* Gd2Tl (P63/mmc), (10-10) surface, ending in 2 Gd over GdTl: r2SCAN meta-GGA workfunction 2.89 eV